Simulation summary

| Crystal | Symmetry | Method | Result | experiment |
|---|---|---|---|---|
| rhombohedral cadmium(II) oxide | R3m, #160 | DFT-r2SCAN | arithmetic mean of the phonon frequencies 254 1/cm; Debye temperature θ_D from the average phonon frequency 488 K; largest phonon DOS gap 140 1/cm; zero-point energy (ZPE) 47.3 meV/atom; specific heat at constant volume at 298 K 0.331 J g⁻¹ K⁻¹ | CdO (Fm-3m): Debye temperature 450 K |
| half-Heusler FeTiTe | - | DFT-r2SCAN | first moment of the normalized iron partial phonon density of states 247 1/cm; first moment of the normalized titanium partial phonon density of states 238 1/cm; first moment of the normalized tellurium partial phonon density of states 165 1/cm | - |
| orthorhombic dicobalt germanide | Pnma, #62 | DFT-r2SCAN | first moment of the normalized cobalt partial phonon density of states 198 1/cm; first moment of the normalized germanium partial phonon density of states 192 1/cm | - |
| D022 NbAl3 | I4/mmm | DFT-r2SCAN | first moment of the normalized niobium partial phonon density of states 209 1/cm; first moment of the normalized aluminum partial phonon density of states 284 1/cm | - |
| B1 barium monoxide | - | DFT-r2SCAN | first moment of the normalized barium partial phonon density of states 94 1/cm; first moment of the normalized oxygen partial phonon density of states 223 1/cm | - |
| orthorhombic barium gallium selenide (BaGa2Se4) | Cccm, #66 | r2SCAN+rVV10 | first moment of the normalized barium partial phonon density of states 81 1/cm; first moment of the normalized gallium partial phonon density of states 178 1/cm; first moment of the normalized selenium partial phonon density of states 141 1/cm | - |
| γ-lithium orthothiophosphate | - | DFT-r2SCAN | first moment of the normalized lithium partial phonon density of states 319 1/cm; first moment of the normalized phosphorus partial phonon density of states 411 1/cm; first moment of the normalized sulfur partial phonon density of states 237 1/cm | - |
| orthorhombic rubidium difluorophosphate | Pnma, #62 | DFT-r2SCAN | first moment of the normalized rubidium partial phonon density of states 75 1/cm; first moment of the normalized phosphorus partial phonon density of states 631 1/cm; first moment of the normalized oxygen partial phonon density of states 480 1/cm; first moment of the normalized fluorine partial phonon density of states 332 1/cm | - |